Computed values

formula & space group & theory & remark & result \\
\hline
La3InC & Pm-3m & LAK & - & unit cell volume (5 atoms) 152.2 Å³ \\
Ti$_{2}$NbSSe$_{5}$ & #156 & r2SCAN+rVV10 & - & unit cell volume (Z = 1) 194.3 Å³; volume per atom 21.58 Å³ \\
Mn$_{2}$Ba$_{2}$As$_{2}$O & #12 & DFT (r2SCAN) & - & unit cell volume 323.5 Å³; number of formula units Z 2 \\
Al$_{2}$Ni$_{3}$Ca & #191 & LAK & - & unit cell volume 92.53 Å³; number of formula units Z 1 \\
ZnSiO$_{3}$ & #38 & DFT (PBEsol) & - & unit cell volume 130.4 Å³; number of atoms in the cell 10; volume per atom 13.04 Å³ \\
Li2Cu4S3 & C2/m & DFT (r2SCAN) & - & unit cell volume (36 atoms) 550.4 Å³ \\
NiFeMn$_{2}$ & #65 & DFT (PBEsol) & doubtful & unit cell volume (Z = 2) 82.75 Å³ \\
ordered Sr$_{0.8}$Ca$_{0.2}$Cl$_{2}$ & #166 & hybrid DFT (HSE06) & - & unit cell volume (hexagonal axes) 1260 Å³; number of atoms in the cell 45 \\